Computed values

[r2SCAN+U with independent particles and r2SCAN+U's gap, at 589 nm] O7Rb4V2 in C2/m, No. 12: refractive-index anisotropy Δn at 589 nm (when below the direct energy gap) = 0.120, refractive index at 589 nm (for photon energies below the direct gap) = 1.89